Simulation summary

With PBEsol, we obtain for B₂SbP [P4̄m2] a bulk elastic modulus of 132 GPa.

With PET-MAD-S 1.6 (machine-learned potential), we obtain for NaAs₃ [R3̄m] (remark: doubtful: the cell is unstable against strain in DFT) a bulk elastic modulus of 11 GPa.

In experiments on Al2O3 (R-3c), the bulk modulus is 250 GPa (corundum). Calculations on α-Al2O3 [R-3c] with r2SCAN yield a bulk elastic modulus of 256 GPa.

With r²SCAN+rVV10, we obtain for Bi₃Pt₃Cs [P3̄m1] a bulk elastic modulus of 32 GPa.